formula  symmetry  case  functional  result
monoclinic MgPbP2O8  C2/m  cell parameters taken from MgSnP2O8  MGGAC  calculated smallest direct gap 2.254 eV
AgTaO3  C2/m  -  M06-SX  calculated smallest direct gap 3.714 eV
HfZrPtS6  P3m1  +2.25% biaxial strain in the (0001) plane, other dimensions held  mBEEF  calculated smallest direct gap 1.540 eV
hexagonal ordered Mo0.75W0.25Se2  P-6m2  -  r²SCAN+D3(BJ)  calculated smallest direct gap 1.357 eV
KCl3  R-3m  -  HSE06 hybrid DFT  calculated smallest direct gap 4.339 eV
TlCuSe  P63/mmc  on the lattice of KCuSe  HSE12  calculated smallest direct gap 1.058 eV; median energy of the optical transitions 4.129 eV
monoclinic Ba3Sc2Bi4  C2/m  -  DFT (PBEsol)  calculated smallest direct gap 0.338 eV
orthorhombic InHBr  Immm  -  WC  calculated smallest direct gap 1.592 eV